Computed values

r²SCAN run on Fe3Mn3As2P [P-62m] finished: net moment = 14.08 μB/formula unit
r2SCAN+rVV10 run on K2MgSnSe4 [I-42m] finished: net moment = 0.00 μB/formula unit
OFR2 run on Pt3Pd3V2 [Fmmm] (remark: another spin order may be lower) finished: net moment = 2.46 μB/formula unit
r2SCAN+U+rVV10 run on Mn2CoBiO6 [P21/m] finished: net moment = 0.00 μB/formula unit
PBE run on TaVO4 [Cmmm] (remark: other calculations of this phase find no net moment) finished: net moment = 2.00 μB/formula unit
PBE run on OsK2I5Br [I4mm] (remark: another spin order may be lower) finished: net moment = 2.00 μB/formula unit
r2SCAN+U+rVV10 run on Na2Cu(SO4)2·6H2O [P21/c] (remark: the magnetic order is undecided) finished: net moment = 1.00 μB/formula unit
r²SCAN run on TaDyB4 [P6/mmm] (remark: 4f moments left out) finished: net moment = 0.00 μB/formula unit
PBEsol run on Fe5V3 [R32] (remark: doubtful; another spin order may be lower) finished: net moment = 5.26 μB/formula unit
r²SCAN run on NiIr3 [P-6m2] finished: net moment = 0.00 μB/formula unit
r²SCAN run on NiCuNaF6 [R3] finished: net moment = 0.00 μB/formula unit
r²SCAN run on ZnCoZrSc [P4mm] (remark: other calculations of this phase find no net moment) finished: net moment = 0.81 μB/formula unit